Computed values

TiW2AlC2 in P6_3/mmc by r²SCAN => formation energy from the elements -0.43 eV/atom
Zr2ZnAl in I4/mmm, Pb substituting for Al, 1 in 8 by HSE06 => density of electronic states g(E) within roughly 0.4 eV on either side of the Fermi level 0.602 states/eV per atom
LaSbTe(102) in Pnma by r2SCAN+rVV10 (remark: may be polar) => surface energy 0.75 J m-2
CaPd3Ge in P4mm by r²SCAN => formation energy from the elements -0.70 eV/atom
HfMoAg in P4/nmm by r²SCAN => K0 163 GPa
zircon-type ScPO4 in I41/amd, interstitial Ni by the study of a defect in DD-RSH-CAM (with r2SCAN's lattice and size correction) => DD-RSH-CAM donor ionization energy 1.81 eV, EA − E_VBM of the defect (DD-RSH-CAM) 6.99 eV, DD-RSH-CAM energy separation between the deepest defect level and the nearer of the VBM and CBM 2.99 eV
LiNbO3-type ZnGeO3 in R3c, As substituting for Ge, 1 in 8 by B3LYP => computed largest gap near EF 1.431 eV, computed HOMO-LUMO energy gap ΔEHL 0.860 eV, total spin magnetic moment of the cell 1 μ_B, highest spin magnetic moment among all atomic sites 0.196 μ_B
Y2Cu2Al3 in C2/m by r²SCAN => Vzz(Y) 3.67 ×10²¹ V/m², η of the EFG at Y 0.64, Vzz(Cu) 3.19 ×10²¹ V/m², η of the EFG at Cu 0.62, unsigned quadrupole coupling constant (QCC) of Cu 17.0 MHz, highest nuclear quadrupole resonance frequency of copper 9.02 MHz
HfZr(11-23) in P-6m2 by r²SCAN => surface energy 2.00 J m-2
CrUSe3 in Pnma by r²SCAN => avg. Bader vol. (Cr) 11.3 Å³, avg. Bader vol. (U) 20.7 Å³, avg. Bader vol. (Se) 27.2 Å³
RbKMg2BiSb in Aem2 by GGA-PBEsol => energy per atom referenced to the Imm2 atomic arrangement -0.189 meV per atom
HfTiN2 in P63/mmc by r²SCAN => Vzz(Hf) 0.12 ×10²¹ V/m², η of the EFG at Hf 0.00, unsigned quadrupole coupling constant (QCC) of Hf 9.45 MHz, highest nuclear quadrupole resonance frequency of hafnium 2.03 MHz, Vzz(Ti) 0.57 ×10²¹ V/m², η of the EFG at Ti 0.00
Mg2HfZn6 in Immm by r²SCAN => Zn–Zn nearest-neighbor distance 2.57 Å, minimum magnesium–zinc bond distance d_min 2.75 Å, minimum hafnium–zinc bond distance d_min 2.87 Å
SrLa4Se5 in C2/m by HSE06 => computed band gap 0.00 eV
Ag2Ta4O11 in R-3c, Ni on Ta's site, site 6b at 0 0 0, in equilibrium with the phases into which the crystal would decompose by r2SCAN with HSE06 band edges => E_form at the VBM (q = +1) 2.24 eV, E_form at the VBM (q = 0) 3.03 eV, E_form at the VBM (q = -1) 3.96 eV, E_form at the VBM (q = -2) 5.40 eV, E_form at the VBM (q = -3) 6.93 eV
Rb2NaI3 in Immm by r2SCAN+rVV10 shifted to the HSE06 gap => refractive index in the long-wavelength limit 1.74, high-frequency dielectric constant 3.04, index of refraction n for 589 nm light 1.79, long-wavelength birefringence 0.006, 589 nm birefringence 0.007, Abbe value 26
Ba2PdAuAl4 in Amm2 by r²SCAN => K0 54 GPa
La4MgIr in F-43m by r²SCAN (remark: metallic, and in good metals electrons carry most of the heat) => Pugh ratio (K/G) 2.58, longitudinal wave speed cL 3.23 km/s, shear sound velocity 1.63 km/s, average elastic wave velocity vm 1.83 km/s, θD 173 K, glass limit of κ_lat 0.36 W/m-K
Gd3ScO6 in Cmc2_1, T = 600 K by r²SCAN => frequency at which the normalised accumulated lattice thermal conductivity reaches 50% 49 cm^-1, frequency at which the normalised accumulated lattice thermal conductivity reaches 90% 186 cm^-1
cobalt(II) hexafluoroantimonate in P-1 by HSE06 => largest absolute integrated magnetization in any Co atomic sphere 2.67 μ_B
Ba3Ta2MoO9 in P-3m1 by r2SCAN+U => total magnetic moment per atom 0.13 μB per atom
LaAu3In4 in P4/mmm by r²SCAN => abs. cross section per particle volume (small sphere in water, 400–700 nm) 14 μm²/μm³, abs. cross section per particle volume (small sphere in water, 700–1350 nm) 5.7 μm²/μm³
ZrTiCo2 in Cmcm by r²SCAN => resistivity × MFP, worst axis 13.6 ×10⁻¹⁶ Ω m², transport spin polarization Pt 32 %
Mo4AuC2As in P-6m2 by r²SCAN => V/N 13.7 Å³/atom
SiGe9 in I-4m2, [110] axis strained uniaxially by +0.8% by HSE06 => lattice parameter a 4.013 Å, lattice parameter c 28.23 Å, density ρ 4.981 g/cc, mean distance to the closest neighbouring atom 2.449 Å, smallest first-neighbour distance of germanium 2.425 Å, maximum distance from Ge to its first-shell neighbors 2.463 Å
AgZn3InSe5 in P1 by GGA-PBEsol => V/N 24.2 Å³/atom
SnGeSi in I-4m2 by LDA => computed largest gap near EF 0.223 eV, computed HOMO-LUMO energy gap ΔEHL 0.223 eV
Y4MnOSe6 in P6_3mc by r2SCAN and PBEsol+U => maximum e33 over all directions 0.46 C m⁻², maximum longitudinal piezoelectric strain coefficient 6.5 pC/N, maximum shear piezoelectric coefficient d 16.3 pC/N, absolute value of the hydrostatic piezoelectric charge coefficient 1.3 pC/N, maximum longitudinal g coefficient 30.1 mV m/N, largest squared electromechanical coupling coefficient for thickness vibration 0.9 %
Ca2RhCu2 in Immm by r²SCAN => Vzz(Ca) -2.17 ×10²¹ V/m², η of the EFG at Ca 0.19, unsigned quadrupole coupling constant (QCC) of Ca 2.14 MHz, highest nuclear quadrupole resonance frequency of calcium 0.458 MHz, Vzz(Rh) -5.35 ×10²¹ V/m², η of the EFG at Rh 0.21
RbCd(NO2)3 in R3 by r²SCAN (remark: signs depend on the cell's orientation) => Pockels coefficient r33 3.50 pm/V, Pockels coefficient r13 1.39 pm/V, Pockels coefficient r51 1.13 pm/V, Pockels coefficient r41 -1.07 pm/V, Pockels coefficient r11 -0.16 pm/V, Pockels coefficient r22 0.11 pm/V
LuScB2O6 in R-3, uniaxial ε_[0001] = +1%, ε⊥ = 0 by HSE06+BSE (remark: doubtful) => lowest direct exciton binding energy 1.002 eV, energy of the first bright exciton 5.542 eV, n_BSE(589 nm) 1.913
CsCaP3O9 in Pnma by r²SCAN => 1D u_rms(Cs) at 0 K 0.049 Å, 1D u_rms(Ca) at 0 K 0.048 Å, 1D u_rms(P) at 0 K 0.046 Å, 1D u_rms(O) at 0 K 0.067 Å